DFT results

- CaAuAl (No. 129): r2SCAN unit-cell volume (Z = 2) 132.5 Å³
- Li<sub>4</sub>InO<sub>2</sub> (No. 166): r2SCAN unit-cell volume (hexagonal axes) 245.3 Å³, number of formula units Z 3
- kesterite Cu2CdGeSe4 (I-4): B1WC unit-cell volume (Z = 2) 361.2 Å³
- Pb<sub>4</sub>C<sub>3</sub>Ge (No. 156): rev-vdW-DF2 unit-cell volume 174.9 Å³, number of atoms in the cell 8
- V2AuGe (P1): r2SCAN unit-cell volume 1139 Å³, number of atoms in the cell 76
- corundum-type Mg<sub>4</sub>Ta<sub>2</sub>O<sub>9</sub> (No. 165): PBE+D3 unit-cell volume (30 atoms) 325.2 Å³
- Cr2Pt3 (I4/mmm): PET-OMat-S (machine-learned potential) unit-cell volume (10 atoms) 139.5 Å³
- KMgCr<sub>2</sub>F<sub>9</sub> (No. 156): r2SCAN+U unit-cell volume 175.1 Å³, number of formula units Z 1
- cesium silver antimony chloride double perovskite (No. 225): MACE-MPA-0 (machine-learned potential) unit-cell volume 1295 Å³, number of atoms in the cell 40, volume per atom 32.37 Å³
- Ba<sub>2</sub>CuNiN<sub>2</sub> (No. 14): r2SCAN unit-cell volume (12 atoms) 248.4 Å³
- inverse perovskite Ca<sub>3</sub>SnO: HSE06 unit-cell volume 112.5 Å³, number of formula units Z 1
- calcite-type iron carbonate: HSE06+D3 (remark: D3 may have made this false) unit-cell volume (hexagonal axes) 288.0 Å³, number of formula units Z 6